Simulation summary

Calculations on ZrTaB4 [#191] with r²SCAN yield a quadrupole coupling size (Ta) of 365 MHz, a highest NQR line (Ta) of 78.2 MHz and a field gradient Vzz (B) of 0.01 ×10²¹ V/m².